When a P–Be defect pair (P(N)–Be(i)) in wurtzite GaN is calculated with HSE06 hybrid DFT (remark: the host may rearrange around P_N–Be_i(0)), the total magnetic moment in charge state 0 is 0 μ_B.